DFT results

Crystal & Space group & Functional & Remark & Result \\
\hline
TlBaLaSc2Se2S4 & Cc, monoclinic & r2SCAN meta-GGA & - & magnetic moment 0.00 μB per formula unit \\
HfCrB4 & Cmmm, orthorhombic & r2SCAN meta-GGA & - & magnetic moment 0.00 μB/formula unit \\
KNaPrNbO5 & P4/nmm, tetragonal & r2SCAN meta-GGA & 4f moments left out & net moment per formula unit 0.00 μB \\
AgAl5S8 & Pmma, orthorhombic & r2SCAN+rVV10 & - & magnetic moment per formula unit 0.00 μB \\
GdGaF6 & R-3 & r2SCAN+rVV10 & - & magnetic moment per formula unit 7.00 μB \\
Ti6CCl12 & P1 & r2SCAN+U & - & net moment 0.00 μB per formula unit \\
Zn2NiGeO5 & Cm, monoclinic & r2SCAN meta-GGA & the magnetic order is undecided & total spin moment 2.00 μB per formula unit \\
MgFe5Rh6 & Immm, orthorhombic & r2SCAN meta-GGA & - & net magnetic moment per formula unit 22.60 μB \\
Ca2Ir3O8 & R-3m, rhombohedral & r2SCAN meta-GGA & the magnetic order is undecided & net moment 0.99 μB per formula unit \\
Mn3CuO4 & Fmmm, orthorhombic & rMS-RPBEl & another spin order may be lower & magnetic moment per formula unit 10.17 μB \\
MoSi2-type Hf2Cu & I4/mmm & r2SCAN meta-GGA & - & net moment per formula unit 0.00 μB \\
Li4WO5 & I4, tetragonal & r2SCANh & - & net moment 0.00 μB per formula unit \\
Fe2Ru9Ag & P4/mmm, tetragonal & r2SCAN meta-GGA & doubtful; another spin order may be lower & net magnetic moment per formula unit 0.91 μB \\
TbCu2Si2 & I4/mmm, tetragonal & r2SCAN meta-GGA & 4f moments left out & total magnetic moment per formula unit 0.00 μB \\
HgScO2 & R-3m & DFT (PBEsol) & - & total spin moment 0.00 μB per formula unit \\
Zr3NiP2 & Pnma, orthorhombic & r2SCAN meta-GGA & - & total magnetic moment 0.00 μB/formula unit \\
CaY2S2F4 & I4/mmm, tetragonal & r2SCAN meta-GGA & - & magnetic moment per formula unit 0.00 μB \\
Fe2Co5Pt5 & C2/m, monoclinic & r2SCAN meta-GGA & - & total spin moment per formula unit 18.22 μB \\
CaMnSSe & Cm, monoclinic & AM05 & - & total spin moment per formula unit 0.00 μB \\
Sr3Mn2P4 & C2/c, monoclinic & DFT (PBE) & - & net magnetic moment 0.01 μB per formula unit \\
LiCaLuMg3N4 & Pm, monoclinic & r2SCAN meta-GGA & - & net magnetic moment per formula unit 0.00 μB \\
MnCoB2 & P21/m & PW91 & other calculations of this phase find no net moment & total magnetic moment 1.82 μB per formula unit \\
SrFe2F7 & C2 & r2SCAN meta-GGA & - & magnetic moment 0.00 μB per formula unit \\
Rb4AgCuAuF11 & P42/mmc & r2SCAN+U & the magnetic order is undecided & magnetic moment 1.00 μB per formula unit \\